Computed values

- Sc₆MgNi₂ (Immm, #71): r2SCAN mean atoms-in-molecules (AIM) charge on Sc 1.00 e, mean atoms-in-molecules (AIM) charge on Mg -1.24 e, mean atoms-in-molecules (AIM) charge on Ni -2.39 e